## BeFeRb2Te4Zn [C2/c]
r2SCAN+rVV10 results
net moment per formula unit: 0.00 μB